Calculated properties

CaTaN2 (R-3m) | PBEsol, at 300 K with vibrations | atomic volume at 300 K with phonon contributions (PBEsol) 11.93 A^3/atom